monoclinic Mg4S3Te (Cm) by GGA-PBEsol → cell volume (16 atoms) 398.7 Å³, volume per atom 24.92 Å³
orthorhombic RbV4O10 (Immm) by r2SCAN meta-GGA → cell volume V (Z = 2) 624.6 Å³
trigonal TaTi2Si2C5 (P3m1) by HSE06 hybrid DFT → volume of the unit cell 121.3 Å³, number of atoms in the cell 10, volume per atom 12.13 Å³
triclinic RbKNaTlF6 (P-1) by r2SCAN meta-GGA → unit cell volume (20 atoms) 359.0 Å³
TlGaSe3 (P21/c) by r2SCAN+rVV10 → unit cell volume (20 atoms) 568.0 Å³
Al2AsSb (P-4m2) by DFT-LDA → volume of the unit cell 101.0 Å³, number of atoms in the cell 4
orthorhombic Cu2InGaSe4 (Fmm2) by GGA-PBE → unit cell volume (32 atoms) 769.1 Å³
cubic LaPt3 (Pm-3m) by PET-OMAD-S (machine-learned potential) → cell volume V 74.81 Å³, number of atoms in the cell 4, volume per atom 18.70 Å³
tetragonal SiAl2 (I4/mmm) by GGA-PBEsol → volume of the conventional unit cell 92.46 Å³, number of formula units Z 2
trigonal GeSnS3Se (P3m1) by PBE+D3(BJ) → unit cell volume 129.3 Å³, number of atoms in the cell 6
orthorhombic MnFe6Al5 (Cmmm) by r2SCAN meta-GGA (remark: doubtful: it relaxed to a cell whose proportions differ from the given one's by over 8%) → cell volume (Z = 2) 304.5 Å³, volume per atom 12.69 Å³
monoclinic FeCo3B4 (Pm) by r2SCAN meta-GGA → unit-cell volume (8 atoms) 61.44 Å³, volume per atom 7.680 Å³